Calculated properties

Crystal  Symmetry  Functional  Result
tetragonal Al3GaY2Zn4  #115  r²SCAN  energy above the convex hull 47 meV per atom; cohesion energy 3.21 eV atom⁻¹; DOS(E_F) 0.23 per eV per atom; bare Sommerfeld coefficient 5.4 mJ/(mol K²); calculated density 5.39 g/cm^3
tetragonal Pt5ScSi  #123  r2SCAN, harmonic, at constant volume  harmonic heat capacity C_V at 298 K (r2SCAN) 163.8 J/(mol K)
orthorhombic Ga3NbRh4  #51  r²SCAN  energy above the convex hull 44 meV per atom; cohesion energy 5.25 eV atom⁻¹; DOS(E_F) 0.54 per eV per atom; bare Sommerfeld coefficient 10.16 mJ/(mol K²); calculated density 10.39 g/cm^3
monoclinic Si4TiZr3  #6  PBEsol+DMFT  Sommerfeld parameter γ 4.952 mJ/(mol K²)
VNiRu2  P4/mmm  r²SCAN  energy above the convex hull 26 meV per atom; cohesion energy 5.66 eV atom⁻¹; DOS(E_F) 0.90 per eV per atom; bare Sommerfeld coefficient 8.44 mJ/(mol K²); calculated density 10.3 g/cm^3
rhombohedral InNa2Pd3  #166  r²SCAN  energy above the convex hull 23 meV per atom; cohesion energy 3.18 eV atom⁻¹; DOS(E_F) 0.34 per eV per atom; bare Sommerfeld coefficient 4.86 mJ/(mol K²); calculated density 6.93 g/cm^3
tetragonal Ag2CuMg  #119  r²SCAN  energy above the convex hull 68 meV per atom; cohesion energy 2.89 eV atom⁻¹; DOS(E_F) 0.28 per eV per atom; bare Sommerfeld coefficient 2.64 mJ/(mol K²); calculated density 7.89 g/cm^3
tetragonal CrSiTi  #129  r²SCAN  energy above the convex hull 27 meV per atom; cohesion energy 4.80 eV atom⁻¹; DOS(E_F) 0.56 per eV per atom; bare Sommerfeld coefficient 3.99 mJ/(mol K²); calculated density 4.91 g/cm^3